First-principles data

## Ti solute in Ni at 750 K
r2SCAN results
ΔG_seg at grain boundaries: -0.400 eV
ΔE_seg (deepest site): -0.504 eV
solute relaxation volume: 3.92 Å3

## Ti solute in Ir at 450 K
r2SCAN results
ΔG_seg at grain boundaries: -0.215 eV
ΔE_seg (deepest site): -0.313 eV
solute relaxation volume: 0.410 Å3